Computed values

formula & space group & method & result \\
\hline
Ga$_8$As$_7$N & F$\bar{4}$3m & DFT-r2SCAN & stiffness coefficient c$_{11}$ 122 GPa; stiffness coefficient c$_{12}$ 55.1 GPa; stiffness coefficient c$_{44}$ 59.3 GPa \\
scheelite-type hafnium silicate & I4$_1$/a & DFT-r2SCAN & stiffness coefficient c$_{16}$ 30.6 GPa \\
MoCrRuPt & Pmmm & DFT-r2SCAN & stiffness coefficient c$_{11}$ 350 GPa; stiffness coefficient c$_{12}$ 203 GPa; stiffness coefficient c$_{13}$ 180 GPa; stiffness coefficient c$_{22}$ 413 GPa; stiffness coefficient c$_{23}$ 156 GPa; stiffness coefficient c$_{33}$ 335 GPa \\
YTiO$_3$ & Cc & r²SCAN+U & stiffness coefficient c$_{44}$ 89.5 GPa; stiffness coefficient c$_{55}$ 98.6 GPa; stiffness coefficient c$_{66}$ 63.9 GPa; stiffness coefficient c$_{15}$ -12.3 GPa; stiffness coefficient c$_{25}$ 0.3 GPa; stiffness coefficient c$_{35}$ -5.8 GPa \\
NbVCo$_2$Ge$_2$ & Pm & DFT-r2SCAN & stiffness coefficient c$_{44}$ 102 GPa; stiffness coefficient c$_{55}$ 103 GPa; stiffness coefficient c$_{66}$ 101 GPa; stiffness coefficient c$_{15}$ 0.3 GPa; stiffness coefficient c$_{25}$ 0.1 GPa; stiffness coefficient c$_{35}$ -0.2 GPa \\
Y$_2$MgZn$_7$ & P$\bar{4}$m2 & DFT-r2SCAN & stiffness coefficient c$_{11}$ 83.8 GPa; stiffness coefficient c$_{12}$ 80.7 GPa; stiffness coefficient c$_{13}$ 61.2 GPa; stiffness coefficient c$_{33}$ 110 GPa; stiffness coefficient c$_{44}$ 46.6 GPa; stiffness coefficient c$_{66}$ 46.5 GPa \\
TlBS$_2$ & R$\bar{3}$m & DFT-r2SCAN & stiffness coefficient c$_{11}$ 57.1 GPa; stiffness coefficient c$_{12}$ 12.1 GPa; stiffness coefficient c$_{13}$ 6.8 GPa; stiffness coefficient c$_{33}$ 37.4 GPa; stiffness coefficient c$_{44}$ 4.8 GPa; stiffness coefficient c$_{14}$ -2.4 GPa \\
Ca$_3$La$_3$Pd$_4$ & Amm2 & DFT-r2SCAN & stiffness coefficient c$_{11}$ 75.4 GPa; stiffness coefficient c$_{12}$ 44.6 GPa; stiffness coefficient c$_{13}$ 44.5 GPa; stiffness coefficient c$_{22}$ 79.7 GPa; stiffness coefficient c$_{23}$ 33.6 GPa; stiffness coefficient c$_{33}$ 68.7 GPa \\
Zr$_2$ZnN & R$\bar{3}$m & DFT-r2SCAN & stiffness coefficient c$_{11}$ 278 GPa; stiffness coefficient c$_{12}$ 67.4 GPa; stiffness coefficient c$_{13}$ 85.8 GPa; stiffness coefficient c$_{33}$ 202 GPa; stiffness coefficient c$_{44}$ 75.1 GPa; stiffness coefficient c$_{14}$ 47.4 GPa \\
TaRh$_5$Al$_4$ & P4/mmm & DFT-r2SCAN & stiffness coefficient c$_{11}$ 401 GPa; stiffness coefficient c$_{12}$ 128 GPa; stiffness coefficient c$_{13}$ 150 GPa; stiffness coefficient c$_{33}$ 376 GPa; stiffness coefficient c$_{44}$ 130 GPa; stiffness coefficient c$_{66}$ 110 GPa \\
Ba$_3$Bi$_2$ZnO$_9$ & P$\bar{3}$m1 & DFT-r2SCAN & stiffness coefficient c$_{11}$ 211 GPa; stiffness coefficient c$_{12}$ 79.7 GPa; stiffness coefficient c$_{13}$ 69.8 GPa; stiffness coefficient c$_{33}$ 223 GPa; stiffness coefficient c$_{44}$ 55.8 GPa; stiffness coefficient c$_{14}$ 12.3 GPa \\
ZnNiFeF$_6$ & P4$_2$nm & r²SCAN+U & stiffness coefficient c$_{11}$ 137 GPa; stiffness coefficient c$_{12}$ 108 GPa; stiffness coefficient c$_{13}$ 96.1 GPa; stiffness coefficient c$_{33}$ 200 GPa; stiffness coefficient c$_{44}$ 37.4 GPa; stiffness coefficient c$_{66}$ 89.7 GPa \\
Lu$_3$BiO$_3$ & C2/m & DFT-r2SCAN & stiffness coefficient c$_{46}$ 0.8 GPa \\
BaWF$_5$ & C2/c & r²SCAN+U & stiffness coefficient c$_{44}$ 13.4 GPa; stiffness coefficient c$_{55}$ 39.5 GPa; stiffness coefficient c$_{66}$ 5.0 GPa; stiffness coefficient c$_{15}$ 44.2 GPa; stiffness coefficient c$_{25}$ -19.7 GPa; stiffness coefficient c$_{35}$ -22.6 GPa \\
BaLa2O4 & Cmcm & DFT-r2SCAN & stiffness coefficient c$_{44}$ 51.0 GPa; stiffness coefficient c$_{55}$ 15.3 GPa; stiffness coefficient c$_{66}$ 31.0 GPa \\
Mg$_2$V$_3$O$_8$ & C2/m & r²SCAN+U & stiffness coefficient c$_{46}$ -22.4 GPa \\
Y4Se3S & Cmmm & DFT-r2SCAN & stiffness coefficient c$_{44}$ 20.0 GPa; stiffness coefficient c$_{55}$ 88.0 GPa; stiffness coefficient c$_{66}$ 25.3 GPa \\
La7Mo7O30 & R-3 & r²SCAN+U & stiffness coefficient c$_{11}$ 185 GPa; stiffness coefficient c$_{12}$ 71.7 GPa; stiffness coefficient c$_{13}$ 66.8 GPa; stiffness coefficient c$_{33}$ 266 GPa; stiffness coefficient c$_{44}$ 44.1 GPa; stiffness coefficient c$_{14}$ -1.9 GPa \\
InGeS$_3$ & C2/m & r²SCAN+rVV10 & stiffness coefficient c$_{11}$ 59.1 GPa; stiffness coefficient c$_{12}$ 25.4 GPa; stiffness coefficient c$_{13}$ 22.0 GPa; stiffness coefficient c$_{22}$ 119 GPa; stiffness coefficient c$_{23}$ 17.9 GPa; stiffness coefficient c$_{33}$ 32.5 GPa \\
ZrCoSi & Pnma & DFT-r2SCAN & stiffness coefficient c$_{11}$ 303 GPa; stiffness coefficient c$_{12}$ 82.5 GPa; stiffness coefficient c$_{13}$ 117 GPa; stiffness coefficient c$_{22}$ 241 GPa; stiffness coefficient c$_{23}$ 144 GPa; stiffness coefficient c$_{33}$ 265 GPa \\
CsCl-type PdCu & - & DFT-r2SCAN & stiffness coefficient c$_{11}$ 196 GPa; stiffness coefficient c$_{12}$ 163 GPa; stiffness coefficient c$_{44}$ 100 GPa \\
Sr$_8$ZnGa$_2$ & C2/m & DFT-r2SCAN & stiffness coefficient c$_{46}$ 0.9 GPa \\
Bi$_4$CoS$_7$ & C2/m & DFT-r2SCAN & stiffness coefficient c$_{11}$ 58.8 GPa; stiffness coefficient c$_{12}$ 31.9 GPa; stiffness coefficient c$_{13}$ 23.7 GPa; stiffness coefficient c$_{22}$ 96.6 GPa; stiffness coefficient c$_{23}$ 15.4 GPa; stiffness coefficient c$_{33}$ 58.3 GPa \\
Y$_4$Pt$_3$Si & Pmm2 & DFT-r2SCAN & stiffness coefficient c$_{11}$ 131 GPa; stiffness coefficient c$_{12}$ 89.7 GPa; stiffness coefficient c$_{13}$ 77.4 GPa; stiffness coefficient c$_{22}$ 143 GPa; stiffness coefficient c$_{23}$ 93.2 GPa; stiffness coefficient c$_{33}$ 155 GPa \\